Compound  Space group  Case  Theory  Result
Ga<sub>2</sub>S<sub>3</sub> (0001) surface  R-3m  -  r2SCAN+rVV10  specific surface energy 0.15 J m-2
Na<sub>4</sub>B<sub>2</sub>O<sub>5</sub>  C2/c  evaluated at temperature T = 300 K  DFT (r2SCAN)  50% quantile of the κ<sub>L</sub>-weighted phonon frequency distribution 66 1/cm; 90% quantile of the κ<sub>L</sub>-weighted phonon frequency distribution 196 1/cm
Nb<sub>2</sub>Cr<sub>2</sub>C<sub>3</sub>  C2/m  -  DFT (r2SCAN)  PDOS(E<sub>F</sub>) of niobium 4d orbitals per eV per atom of Nb 0.36; PDOS(E<sub>F</sub>) of chromium 3d orbitals per eV per atom of Cr 0.59; PDOS(E<sub>F</sub>) of carbon 2p orbitals per eV per atom of C 0.054
SrMg<sub>7</sub>Zn<sub>5</sub>  Imm2  -  DFT (r2SCAN)  ω<sub>p</sub> 4.93 eV; r.m.s. Fermi speed 7.30 ×10⁵ m/s; interconnect figure of merit ρλ 15.9 ×10⁻¹⁶ Ω m²; ħω_p,min 4.49 eV; ħω_p (max) 5.67 eV; ρ<sub>0λ</sub> along the best axis 12.9 ×10⁻¹⁶ Ω m²
Ba<sub>2</sub>Pt<sub>4</sub>SnAs<sub>3</sub>  P-4m2  -  DFT (r2SCAN)  bulk resistivity times mean free path along the axis where the product is largest 33.3 ×10⁻¹⁶ Ω m²
IrPtSn<sub>4</sub>  P4/mmm  ε<sub>biax</sub> = +0.8% in the (001) plane  SG4  lowest q = 0 optical phonon frequency ν<sub>opt</sub> (minus sign if imaginary) 86.77 1/cm
CaRuIrGe<sub>2</sub>  I-4m2  -  DFT (r2SCAN)  principal component of the electric field gradient at the calcium site -2.99 ×10²¹ V/m²; asymmetry parameter of the electric field gradient at Ca 0.00; abs(C<sub>Q</sub>) for Ca 2.95 MHz; Ca NQR frequency ν<sub>NQR</sub> (highest line) 0.633 MHz; asymmetry parameter of the electric field gradient at Ru 0.00
Pd5Sn  C2/m  -  DFT (r2SCAN)  ω<sub>p</sub> 4.83 eV; r.m.s. Fermi speed 5.18 ×10⁵ m/s; interconnect figure of merit ρλ 12.1 ×10⁻¹⁶ Ω m²; ħω_p,min 4.62 eV; ħω_p (max) 5.15 eV; ρ<sub>0λ</sub> along the best axis 10.7 ×10⁻¹⁶ Ω m²
YPd8Ag2  C2/m  -  DFT (r2SCAN)  spectral reflectance R(λ) at 450 nm 56 %; spectral reflectance R(λ) at 550 nm 59 %; spectral reflectance R(λ) at 633 nm 59 %; spectral reflectance R(λ) at 650 nm 59 %
MoRu12  Im-3  +1.5% biaxial strain in the (001) plane  GFN1-xTB (tight binding)  volume 15.6 A^3/atom
Na<sub>2</sub>HI  P4/nmm  -  DFT (r2SCAN)  energy above hull (E<sub>hull</sub>) 17 meV atom⁻¹; E<sub>coh</sub> 2.30 eV/atom; volumetric mass density 3.07 g/cm³; DFT+SOC formation energy -0.861 eV/atom
TaW<sub>3</sub>Ru<sub>2</sub>  Cmmm  -  r2SCAN+rVV10  calculated band gap E<sub>g</sub> 0.00 eV